At the r²SCAN level, MoO₅Te (#9) shows a formation energy per atom of -1.59 eV/atom.
According to r²SCAN, a neutral O vacancy defect in ordered inverse spinel TiMg₂O₄ (oxygen-rich environment) has a defect formation energy of 6.55 eV.
At the HLE16 level, wurtzite SiC shows an E_onset (α = 10 μm⁻¹) of 5.400 eV, a power reflection coefficient at 589 nm of 19.99 %, a real part of the complex refractive index at 589 nm of 2.617, an imaginary part of the refractive index at 589 nm of 0.000, a real part of the complex refractive index at 193 nm of 4.478 and an imaginary part of the refractive index at 193 nm of 1.244. As measured, it has a refractive index of 2.6686 (2H, at 500 nm).
According to r²SCAN, TaCa₅N₅ (#57) has an ω_max of 830 1/cm, a highest LO phonon frequency at Γ of 830 1/cm, an average phonon frequency of 313 1/cm, a Debye temperature from the first moment of the phonon density of states of 600 K, a largest gap in the phonon spectrum of 123 1/cm and an energy of zero-point lattice vibrations of 58.2 meV atom⁻¹.
At the r²SCAN level, IrYLa₂Sr (#123) shows a Sr-4d N(EF) per eV per Sr atom of 0.71, a La-5d N(EF) per eV per La atom of 1.17, a La-4f N(EF) per eV per La atom of 0.11, an Y-4d N(EF) per eV per Y atom of 0.88 and an Ir-5d N(EF) per eV per Ir atom of 0.16.
According to r²SCAN, a neutral S vacancy in Zr2S (Pnnm) (site 4g at 0.18 0.85 0, S-rich) has an E_f (unrelaxed) of 4.93 eV and a total magnetic moment change ΔM of 0.0 Bohr magnetons.
At the r2SCAN+U level, Mn₂Rb₃Cl₄F₃ (#44) shows a volume per atom of 23.3 Å3/atom.
According to r2SCAN+rVV10, the fcc Co (110)/cubic CuI (110) interface (remark: this method failed a lab check: work of separation) has a work of separation of 1.54 J m⁻².
At the r²SCAN level, Gd2HfO5 (C2/c) (at 300 K) shows an a-axis lattice thermal conductivity of a single 100 nm grain of 1.8 W/mK, a b-axis lattice thermal conductivity of a single 100 nm grain of 1.7 W/mK and a lattice thermal conductivity along the c axis within a single 100 nm grain of 1.6 W/mK.
At the r²SCAN level, Li4Y3PuSe8 (R-3m) shows an EFG Vzz (Y) of 0.73 ×10²¹ V/m² and an yttrium electric field gradient (EFG) asymmetry parameter of 0.19.
At the r2SCAN+D3(BJ) level, ordered Hf₀.₇₅Ti₀.₂₅S₂ (#166) shows a formation energy per atom of -1.79 eV/atom.
At the HSE level, Ba3MgRe2N6 (P-3m1) shows a calculated E_gap of 2.07 eV.
At the r²SCAN level, Zn₅AgCa (#62) shows an average net Bader charge per Ca atom of 1.37 e, an average net Bader charge per Ag atom of -0.50 e and an average net Bader charge per Zn atom of -0.17 e.
According to r2SCAN+rVV10, NbAuRb₂S₄ (#70) has a calculated E_gap of 1.75 eV.
According to r2SCAN + SOC, electrons in GeSiS₃ (#14) has a Seebeck coefficient S at room temperature and doping concentration 1e+18 cm⁻³ of -430 μV/K, a Seebeck coefficient S at room temperature and doping concentration 1e+19 cm⁻³ of -238 μV/K and a Seebeck coefficient S at room temperature and doping concentration 1e+20 cm⁻³ of -85 μV/K.
At the r²SCAN level, YLiSeS (#160) shows an ω_max of 337 1/cm, a highest LO phonon frequency at Γ of 336 1/cm, an average phonon frequency of 171 1/cm, a Debye temperature from the first moment of the phonon density of states of 329 K, a largest gap in the phonon spectrum of 0 1/cm and an energy of zero-point lattice vibrations of 31.9 meV atom⁻¹.
According to HSE06 + SOC, electrons in BaHI (P4/nmm) has a Seebeck coefficient S at T = 900 K and doping concentration 1e+18 cm⁻³ of -546 μV/K, a Seebeck coefficient S at T = 900 K and doping concentration 1e+19 cm⁻³ of -350 μV/K and a Seebeck coefficient S at T = 900 K and doping concentration 1e+20 cm⁻³ of -167 μV/K.
According to r2SCAN+rVV10 with HSE06 band edges, hexagonal AcBr₃ (11-20) on a cubic AlP (110) substrate has a valence band offset ΔEv (positive if lower in AlP) of -2.12 eV and a conduction band offset ΔEc (positive if lower in AlP) of 0.55 eV.
At the HSE level, bixbyite Ni₂O₃ shows a calculated bandgap Eg for a single spin orientation of 3.71 eV.
According to HSE, B2 CsBr has a calculated lowest direct bandgap of 5.78 eV, a calculated band-gap energy (incl. SOC) of 5.58 eV and a calculated direct band gap with SOC of 5.58 eV. In the lab, CsBr (Pm-3m) shows a band gap of 7.3 eV and a band gap of 7.3 eV (CsCl type, mostly low-temperature values).
According to r2SCAN+D3(BJ), C₈H₁₈N₂Te₄ (#12) has a volume per atom of 13.7 Å3/atom.
According to r2SCAN+rVV10, P4/mmm FePt(001) on P-3m1 La2O2S(01-11) has a shortest interatomic distance across the interface of 2.02 angstrom and an interfacial dipole of 1.66 eV.
At the r²SCAN level, Mn3Te4 (C2/m) shows a shear modulus of elasticity of 16.3 GPa, a modulus of elasticity in tension of 43.8 GPa, a Poisson ratio (ν) of 0.34, a crystallographic density Dx of 6.09 g/cc, a hydrostatic bulk modulus of 46.0 GPa and a universal anisotropy index (5G_V/GR + KV/KR − 6) of 0.24.
At the r2SCAN+rVV10 level, La₂Se₃ (#11) (600 K) shows a phonon frequency below which 50% of the heat is carried for a grain size of 100 nm of 53 1/cm and a phonon frequency below which 90% of the heat is carried for a grain size of 100 nm of 136 1/cm.
At the r2SCAN+rVV10 level, AuCu₄PO₄ (#1) shows a crystallographic density Dx of 7.79 g/cc, an energy above the lowest-energy combination of other phases of 48 meV atom⁻¹, a cohesive energy of 4.60 eV/atom and a DOS at the Fermi level of 0.16 per eV per atom.
According to HSE06 + SOC, holes in inverse perovskite InSc₃C has a maximum power factor divided by relaxation time at room temperature of 5.7 ×10¹⁰ W/(m K² s), a maximum power factor divided by relaxation time at 600 K of 19 ×10¹⁰ W/(m K² s) and a maximum power factor divided by relaxation time at 900 K of 33 ×10¹⁰ W/(m K² s).
According to r²SCAN, ZnSi₃P₂ (#119) has a bulk modulus of 94 GPa.
According to r2SCAN + SOC, holes in ZrSrTeO₆ (#163) has a maximum power factor divided by relaxation time at room temperature of 11 ×10¹⁰ W/(m K² s), a maximum power factor divided by relaxation time at 600 K of 14 ×10¹⁰ W/(m K² s) and a maximum power factor divided by relaxation time at 900 K of 15 ×10¹⁰ W/(m K² s).
According to r2SCAN+rVV10, Cs2Be2AsP (Cm) has an average net Bader charge per Cs atom of 0.74 e, an average net Bader charge per Be atom of 1.58 e, an average net Bader charge per As atom of -2.26 e and an average net Bader charge per P atom of -2.37 e.
According to r²SCAN, Ni₅S₅O₃ (#8) has a calculated E_gap of 0.00 eV.
According to r²SCAN, YInAs₂O₈ (#119) has a number of electrons in occupied 4s states per As atom of 0.5, an occupied As 4s band center relative to the valence band maximum of -8.01 eV, a number of electrons in occupied 4p states per As atom of 1.2, an occupied As 4p band center relative to the valence band maximum of -4.32 eV, a number of electrons in occupied 2p states per O atom of 4.9 and an occupied O 2p band center relative to the valence band maximum of -2.01 eV.
At the HSE level, PaCr₂Li₃Te₆ (#12) shows a calculated E_gap of 0.00 eV.